1. monoclinic AgYS2 in P2/m: r²SCAN Ag–neighbour distance averaged over the 5 closest atoms 2.713 Å